ordered Mg0.5Zn0.5Sb in Pca21 by r²SCAN → conventional cell volume 422.1 Å³, number of atoms in the cell 16, volume per atom 26.38 Å³